DFT results

r²SCAN run on Os3Sb2As4 [P-1, triclinic], spin polarisation off finished: calculated energy band gap = 0.53 eV
r²SCAN run on MgCN2 [I-4m2] finished: density ρ = 1.92 g/cm^3, cohesive energy = 5.37 eV/atom